{"compound": "FeAgO₂", "space_group": "C2/c, monoclinic", "method": "r²SCAN+U", "volume of the conventional unit cell [Å³]": 197.0, "number of formula units Z": 4}
{"compound": "SiSe₂", "space_group": "Pa-3, cubic", "method": "DFT-LDA", "unit cell volume (12 atoms) [Å³]": 226.4}
{"compound": "PtPdSrBaH₈", "space_group": "Cm, monoclinic", "method": "MACE-MPA-0 (machine-learned potential)", "cell volume (Z = 2) [Å³]": 330.5, "volume per atom [Å³]": 13.77}
{"compound": "Cu₂Ir", "space_group": "P-3m1, trigonal", "method": "vdW-DF-cx", "volume of the conventional unit cell [Å³]": 37.87, "number of formula units Z": 1}
{"compound": "ZnBe₃O₄", "space_group": "I-42m, tetragonal", "method": "DFT (PBEsol)", "unit cell volume (16 atoms) [Å³]": 127.3, "volume per atom [Å³]": 7.956}
{"compound": "C₁₆H₁₂N₂", "space_group": "P2₁/c, monoclinic", "method": "r²SCAN+rVV10", "cell volume (Z = 2) [Å³]": 520.2}
{"compound": "Na2ScCrS4", "space_group": "P2/m", "method": "DFT (r2SCAN)", "cell volume V [Å³]": 151.8, "number of atoms in the cell": 8}
{"compound": "Pd₃Fe", "space_group": "P4/mmm, tetragonal", "method": "DFT (r2SCAN)", "remark": "not the ground state", "unit-cell volume [Å³]": 57.50, "number of atoms in the cell": 4, "volume per atom [Å³]": 14.38}